First-principles data

formula & space group & theory & switching energy barrier ΔE (upper limit) [meV atom⁻¹] & upper bound on the polar well depth [meV atom⁻¹] & intrinsic coercive field Ec (upper bound) [MV/cm] & total-energy difference E(nonpolar reference) − E(polar) [meV atom⁻¹] \\
\hline
gadolinium zirconium oxide (Gd4Zr3O12) & P1, #1 & r2SCAN & 85.5 & 85.5 & 41.8 & 85.5 \\